Calculated properties

Pd$_5$Co (Cmmm, no. 65)
functional: r²SCAN
unit cell volume (Z = 2): 173.8 Å³
volume per atom: 14.48 Å³